According to DFT-HSE06, ZrNi₃Ge₂Si₂ (space group Pm) has a cell volume (Z = 1) of 113.7 Å³.
At the r2SCAN+U level, bandylite (Cu[B(OH)₄]Cl) shows a cell volume (22 atoms) of 212.7 Å³.
According to DFT-r2SCAN, Sc₇ZrB₂₄O₄₈ (space group P1) has a cell volume (Z = 1) of 907.2 Å³ and a volume per atom of 11.34 Å³.
At the r2SCAN+rVV10 level, AgSBr₃ (space group P1̄) shows a cell volume (Z = 2) of 275.0 Å³.
At the BEEF-vdW level, SnGe₃S₈ (space group C2/m) shows a cell volume of 546.9 Å³ and a number of formula units Z of 2.
At the DFT-r2SCAN level, ZnMoO₄ (zinc molybdate) (space group P6₃mc) shows a cell volume of 305.8 Å³, a number of atoms in the cell of 12 and a volume per atom of 25.48 Å³.
At the DFT-r2SCAN level, NaCu₄S₄ (space group P3̄m1) shows a cell volume of 150.9 Å³ and a number of atoms in the cell of 9.
At the DFT-PBEsol level, LiBaBi (space group P63/mmc) shows a cell volume of 192.6 Å³ and a number of atoms in the cell of 6.
According to DFT-PBEsol, NaCuCl₂ (space group P3m1) has a cell volume of 90.92 Å³, a number of atoms in the cell of 4 and a volume per atom of 22.73 Å³.
According to SevenNet-l3i5 (machine-learned potential), MgSc2O4 (space group I4/mmm) has a cell volume of 157.6 Å³, a number of formula units Z of 2 and a volume per atom of 11.26 Å³.
According to DFT-r2SCAN, Cs₂PbTe₂ (space group Ibam) has a cell volume of 1031 Å³, a number of formula units Z of 4 and a volume per atom of 51.56 Å³.
According to DFT-r2SCAN, TiSn2O4 (space group P42/mbc) has a cell volume (28 atoms) of 431.5 Å³ and a volume per atom of 15.41 Å³.
At the DFT-PBE level, fcc Ir (space group Fm-3m) shows a cell volume (4 atoms) of 57.82 Å³ and a volume per atom of 14.45 Å³.
According to DFT-PBE, KAgO2 (space group Cmcm) has a cell volume (16 atoms) of 322.1 Å³.
According to DFT-r2SCAN, GaVC₂ (space group P3m1) (remark: doubtful: it relaxed to a cell whose proportions differ from the given one's by over 8%) has a cell volume of 96.22 Å³, a number of atoms in the cell of 8 and a volume per atom of 12.03 Å³.
According to PET-OMat-S (machine-learned potential), AlBP2 (space group P3m1) has a cell volume (4 atoms) of 64.58 Å³.
At the DFT-r2SCAN level, CuFeS₂ (copper iron sulfide) (space group Pmc2₁) shows a cell volume of 144.2 Å³ and a number of atoms in the cell of 8.
At the r2SCAN+rVV10 level, TiZrTa₂N₄ (space group Pmm2) shows a cell volume of 85.03 Å³, a number of formula units Z of 1 and a volume per atom of 10.63 Å³.
At the HSEsol level, CdZn₃S₄ (space group P4̄3m) shows a cell volume of 164.2 Å³, a number of formula units Z of 1 and a volume per atom of 20.53 Å³.
At the r2SCAN+rVV10 level, Ta₂Ti₃Mn (space group R3̄m) shows a cell volume (hexagonal axes, 18 atoms) of 285.0 Å³ and a volume per atom of 15.83 Å³.
At the HSE06+D3 level, Cu₆Ge₂HI₆Br (space group P3m1) shows a cell volume of 393.3 Å³, a number of formula units Z of 1 and a volume per atom of 24.58 Å³.
At the r2SCAN+SOC level, Lu2Ir5B4 (space group Fmmm) shows a cell volume of 591.8 Å³, a number of atoms in the cell of 44 and a volume per atom of 13.45 Å³.
At the PET-MAD-S 1.6 (machine-learned potential) level, Ti₂BiSb (space group P2₁) shows a cell volume of 166.4 Å³ and a number of atoms in the cell of 8.
At the TPSS level, Ti₂HfCN₂ (space group P3m1) shows a cell volume (Z = 1) of 63.13 Å³.
At the DFT-PBEsol level, MgSnO₃ (magnesium metastannate) (space group C2/m) shows a cell volume of 236.4 Å³ and a number of atoms in the cell of 20.
According to DFT-PBEsol, K2NiF4-type cesium tetrachlorocadmate has a cell volume (Z = 2) of 459.4 Å³ and a volume per atom of 32.81 Å³.
At the DFT-r2SCAN level, Lu₂CoAl₃ (space group P6₃/mmc) shows a cell volume (Z = 2) of 212.6 Å³.
According to r2SCAN+rVV10, LuTeI (space group Cmcm) has a cell volume (Z = 4) of 463.1 Å³ and a volume per atom of 38.59 Å³.
According to r2SCAN+D4, Rb₂CaZn₂SeS₃ (space group Cm) has a cell volume of 459.0 Å³ and a number of formula units Z of 2.
According to SCAN+rVV10, CdTe (cadmium telluride) (space group P4₂/mnm) has a cell volume (8 atoms) of 290.3 Å³.
At the r2SCAN+rVV10 level, Sc₃Bi₂Te (space group C2/m) shows a cell volume (24 atoms) of 630.0 Å³.
At the rev-vdW-DF2 level, ZrSSe (space group P3m1) shows a cell volume (3 atoms) of 71.81 Å³.